Calculated properties

Calculations on Ga3Mn2 (space group No. 83) with DFT (PBEsol) yield a bulk modulus of 129 GPa.

Calculations on SeICl (space group No. 1) with PBEsol+D3 (remark: without LO-TO splitting) yield a highest zone-center phonon of 325 cm⁻¹.

With G0W0 with spin-orbit coupling, we obtain for BiSO3F (space group No. 11) a calculated band gap of 4.99 eV.

Calculations on SnCu3Ca2 (space group No. 166) with DFT (PBEsol) yield a volume of 18.7 Å³ per atom.

With SevenNet-l3i5 (machine-learned potential), we obtain for Sn2PbBaO6 (space group No. 25) a formation energy of -1.77 eV per atom.

With r2SCAN meta-GGA, we obtain for IrMnCrTi (space group No. 216) a permittivity at 633 nm (ε1) of 12 and a permittivity at 633 nm (ε2) of 31.

With r2SCAN meta-GGA, we obtain for Hf3NbC4 (space group R-3m) a formation energy of -0.99 eV per atom.

With r²SCAN+rVV10, we obtain for Pd5As3 (space group No. 38) a magnetic moment of 0.00 μB per atom.

Calculations on Na2AgUSe4 (space group P2/m) with r²SCAN+rVV10 yield a states at the Fermi level of 0.45 per eV per atom.

With r²SCAN+rVV10, we obtain for Zr3Hf6N (space group No. 36) a shear modulus of 68 GPa and a Young's modulus of 171 GPa.

With r²SCAN+rVV10, we obtain for Tl3AcU2Te6 (space group C2/m) a mean Bader basin volume (Tl) of 32.8 Å³, a mean Bader basin volume (Ac) of 27.4 Å³, a mean Bader basin volume (U) of 24.8 Å³ and a mean Bader basin volume (Te) of 44.8 Å³.

Calculations on Cd3GeN (space group No. 221) with DFT (PBEsol) yield a density of states within about 0.2 eV of the Fermi level of 0.467 states/eV per atom, a shear modulus (Hill average) of 11.88 GPa, a Young's modulus (Hill average) of 34.01 GPa, an elastic constant C11 of 98.98 GPa, an elastic constant C12 of 74.37 GPa and an elastic constant C44 of 11.61 GPa.

With r2SCAN meta-GGA, we obtain for SrAg2GeS2Se2 (space group P1) (-1% biaxial strain in the (010) plane) an energy relative to the unstrained cell of 0.924 meV/atom and a mean in-plane stress, positive in tension of -0.584 GPa.

With r2SCAN meta-GGA, we obtain for TiFePd2 (space group P4/mmm) an interband ε2 (3 eV) of 16 and an interband ε2 (5 eV) of 7.5.

With r²SCAN+U and HSE06, we obtain for FeNa4O3 (space group No. 9) a largest longitudinal e of 0.60 C/m², a largest longitudinal d of 9.7 pC/N, a largest shear d of 13.1 pC/N, a size of hydrostatic d of 4.8 pC/N, a largest longitudinal g of 113 mV m/N and a largest thickness coupling k2 of 5.0 %.

With r²SCAN+rVV10, we obtain for the Mössbauer hyperfine parameters of 121Sb in PtSr3Sb2 (space group No. 62) a mean isomer shift against InSb of 1.46 mm/s.

Calculations on PdCaSr2Ba (space group No. 123) with r2SCAN meta-GGA yield a permittivity at 633 nm (ε1) of -4.2 and a permittivity at 633 nm (ε2) of 8.0.

Experiment gives SrZnSi (Ni2In type, P63/mmc) a density of 4.13 g/cm³ (direct density measurement). Calculations on SrZnSi (space group P-6m2) with r2SCAN meta-GGA yield a density of 4.19 g/cm³, an energy above competing phases of 24 meV/atom, a cohesive energy of 3.14 eV/atom and a states at Fermi level of 0.35 per eV per atom.

With r2SCAN meta-GGA, we obtain for Li2PtO3 (space group Fddd) a volume of 9.3 Å³ per atom.

With PET-OMAD-S+D3(BJ) (machine-learned potential), we obtain for C6H8N10O10 (space group No. 2) (+1% biaxial strain in the (001) plane) an energy relative to the unstrained cell of 0.253 meV/atom and a mean in-plane stress, positive in tension of 0.352 GPa.

With HSE06 hybrid DFT, we obtain for BiLiBa (space group No. 194) (+5.4% shear strain between [0001] and [1-100]) a mean distance to the nearest neighbour of 3.120 Å, a shortest distance from Li to its first shell of neighbours of 2.880 Å and a longest distance from Li to its first shell of neighbours of 2.886 Å.

Calculations on a promethium-on-copper substitution (Pm_Cu) in CuBaSeF (space group No. 129) with r²SCAN with HSE06 band edges (remark: 4f levels left out) yield a transition level above valence band (-1/-2) of 2.25 eV and a transition level below conduction band (-1/-2) of 0.29 eV.

With r²SCAN+rVV10 and r²SCAN, we obtain for In2Ag2TeS3 (space group No. 5) a largest longitudinal e of 0.36 C/m², a largest longitudinal d of 8.6 pC/N, a largest shear d of 18.2 pC/N, a size of hydrostatic d of 1.6 pC/N, a largest longitudinal g of 87.5 mV m/N and a largest thickness coupling k2 of 1.7 %.

Calculations on MoTiZr (space group No. 74) with r2SCAN meta-GGA yield a bulk modulus of 146 GPa.

With r2SCAN meta-GGA, we obtain for InCuEr (space group No. 189) a mean Bader charge (Er) of 1.51 e, a mean Bader charge (Cu) of -1.03 e and a mean Bader charge (In) of -0.48 e.

With PET-OMat-S (machine-learned potential), we obtain for Cd2Ag3 (space group Immm) (-1.5% uniaxial strain along [001]) a lowest optical phonon at the zone centre (negative if imaginary) of 44.73 cm⁻¹.

With r²SCAN+U, we obtain for Bi6VO16P2 (space group No. 5) a hole mass (along b) of 4.5 m_e and a hole mass (along c) of 14 m_e.

Calculations on trigonal La2O3 (0001) on top of Sr3GaN3 (0001) with r²SCAN+rVV10 with HSE06 band edges yield a valence offset (film less substrate) of -1.79 eV and a conduction offset (film less substrate) of 2.06 eV.

With DD-r²SCANH, we obtain for Al2Zn2Se3Te2 (space group No. 164) a calculated band gap of 1.70 eV.

Calculations on Ca2NaKCl6 (space group No. 146) with r²SCAN+rVV10 yield a quadrupole coupling size (Na) of 0.531 MHz and a highest NQR line (Na) of 0.265 MHz.

Calculations on WMo3Se8 (space group P-6m2) (-3% biaxial strain in the (0001) plane) with HSE06+D3 yield a volume of 19.2 Å³ per atom.

With r²SCAN+rVV10, we obtain for GeAs3 (space group No. 166) a states at the Fermi level of 0.23 per eV per atom.